DFT results

Formula	Symmetry	Case	experiment	Functional	Remark	Result
zinc molybdenum oxide ZnMoO4	I41/a, tetragonal	-	ZnMoO4 (P-1): density = 4.34 g/cm³	r2SCAN	-	density ρ 5.549 g/cm³; mean nearest-neighbour distance 1.827 Å; unit-cell parameter a 4.789 Å; average distance from Zn to its 8 nearest neighbors 2.317 Å
calcium lanthanum rhodium germanide CaLaRh4Ge4	P4/mmm, tetragonal	-	-	r2SCAN	metallic, and in good metals electrons carry most of the heat	bulk-to-shear modulus ratio 1.84; speed of sound (longitudinal) 5.08 km/s; transverse wave speed c_T 2.85 km/s; average acoustic velocity 3.17 km/s; Debye temperature 359 K; minimum lattice thermal conductivity κ_min 0.86 W/m·K
zirconium nitride (100)/ferroelectric orthorhombic hafnium oxide (100) interface	-	-	-	r2SCAN+rVV10	-	shortest nearest-neighbor distance across the interface 2.12 Å; dipole-induced potential shift at the interface -1.81 eV
NaCaVO4	Cmcm	-	-	r2SCAN	-	elastic constant C11 147 GPa; elastic constant C12 29.3 GPa; elastic constant C13 54.0 GPa; elastic constant C22 146 GPa; elastic constant C23 58.3 GPa; elastic constant C33 145 GPa
thallium plutonium vanadium oxide TlPuVO6	C2, monoclinic	-	-	r2SCAN	-	m_e* (DOS) 9.3 m_0; CB effective density of states at 300 K 7.1e+20 cm^-3; energy difference from the first conduction band to the next with the same spin 0.45 eV; energy distance to the bottom of the conduction band of opposite spin 0.36 eV; effective mass of a hole (m*_h) 10 m_0; hole DOS mass m_dh 11 m_0
intermetallic Ta5Rh4Pd	P4/mmm, tetragonal	-	-	r2SCAN	-	elastic constant C11 401 GPa; elastic constant C12 149 GPa; elastic constant C13 181 GPa; elastic constant C33 405 GPa; elastic constant C44 116 GPa; elastic constant C66 30.2 GPa
HN2P	P212121, orthorhombic	-	-	r2SCAN+rVV10	-	shear modulus μ 63 GPa; elastic modulus 145 GPa
ordered Sr0.8Ca0.2Te	I4/mmm, tetragonal	p-type conduction	-	r2SCAN + spin-orbit coupling	-	S (300 K, doping 1e+18 cm⁻³) 462 uV/K; S (300 K, doping 1e+19 cm⁻³) 268 uV/K; S (300 K, doping 1e+20 cm⁻³) 101 uV/K; S (300 K, doping 1e+21 cm⁻³) 26 uV/K
potassium europium beryllium fluoride K2EuBe2F8	R-3m, rhombohedral	-	-	r2SCAN	-	effective mass of conduction electrons within the a–b plane 0.53 m_0; electron mass parallel to the c-axis 0.80 m_0
intermetallic BaMg2Au4Al	R-3m, rhombohedral	-	-	r2SCAN	-	electron occupation of the 5p subshell per barium atom 6.0; band center ε_5p − E_F of occupied Ba states -13.76 eV; electron occupation of the 5d subshell per gold atom 9.8; band center ε_5d − E_F of occupied Au states -5.07 eV; electron occupation of the 3p subshell per aluminum atom 2.9; band center ε_3p − E_F of occupied Al states -4.21 eV
silver gallium chromium sulfide AgGaCr4S8	F-43m, cubic	-	-	r2SCAN	-	bulk modulus B 91 GPa
cesium silver titanium sulfide Cs2Ag2TiS4	P42/mcm, tetragonal	-	-	r2SCAN and r2SCAN+rVV10	-	ε_s 7
tantalum sulfide TaS4	C2/c, monoclinic	-	-	r2SCAN + spin-orbit coupling	The undoped crystal's own electrons and holes change the coefficient by 10 μV/K or more up to 10¹⁸ per cm³ at 600 K and up to 10¹⁹ at 900 K, and the second set's often at heavier doping and lower temperature too. Those values hang on the gap, and on giving electrons and holes the same relaxation time. r2SCAN usually makes a gap too narrow. HSE06 gives these bands a gap of 1.29 eV	intrinsic Seebeck coefficient at 600 K -14 uV/K; intrinsic Seebeck coefficient at 900 K 3 uV/K
intermetallic Y3Cu2In	P4/mmm, tetragonal	-	-	r2SCAN	-	D(E_F) 0.63 per eV per atom
potassium beryllium actinium fluoride KBeAcF6	P21/m, monoclinic	-	-	r2SCAN	-	electron occupation of the 3p subshell per potassium atom 6.0; barycentre of the filled part of the K 3p band referenced to the valence band edge E_v -9.22 eV; electron occupation of the 6d subshell per actinium atom 0.8; barycentre of the filled part of the Ac 6d band referenced to the valence band edge E_v -1.73 eV; electron occupation of the 5f subshell per actinium atom 0.4; barycentre of the filled part of the Ac 5f band referenced to the valence band edge E_v -1.16 eV
CsIr4Ga2Al2	P4/nmm	(001) surface	-	r2SCAN+rVV10	-	surface energy 0.1 J m⁻²
amorphous Si67Al33 oxynitride with 39% N	-	-	-	r2SCAN+rVV10	a learned potential made the glass; this method failed its lab check; its conductivities tend to be low	κ_AF(300 K) 1.22 W/m·K; α(300 K) 0.581 mm²/s
AgTiF5	C2/c	-	-	r2SCAN	-	ΔE(VB1–VB2) 0.00 eV
tetragonal Na3S4Sb	-	-	-	AM05	-	calculated E_g^dir 1.98 eV
perovskite GaO3Y	-	-	-	r2SCAN with HSE06 band edges	-	Fermi-level limit for hole doping measured upward from the top of the valence band 1.13 eV; depth of the n-type pinning level below E_C 1.21 eV
manganese gallium oxide MnGaO3	P63/mmc, hexagonal	-	-	HSE06	doubtful: the run may have ended in a false, metastable or unconverged electronic or spin state	wavenumber of the lowest-lying optical phonon at the Brillouin zone centre (negative if imaginary) -1893 cm⁻¹
CuSCN	P63mc	-	-	r2SCAN	-	effective mass of conduction electrons within the a–b plane 2.6 m_0; electron mass parallel to the c-axis 0.37 m_0
Bi2Ge3Te6	R-3m, rhombohedral	p-type conduction	-	r2SCAN + spin-orbit coupling	The undoped crystal's own electrons and holes change the coefficient by 10 μV/K or more up to 10¹⁸ per cm³ at 300 K, up to 10²⁰ at 600 K and up to 10²⁰ at 900 K, and the second set's often at heavier doping and lower temperature too. Those values hang on the gap, and on giving electrons and holes the same relaxation time. r2SCAN usually makes a gap too narrow. HSE06 gives these bands a gap of 0.19 eV	S (900 K, doping 1e+20 cm⁻³) 202 uV/K
bismuth hafnium selenide BiHfSe	C2/m, monoclinic	-	-	HSE06	-	calculated band gap 0.0 eV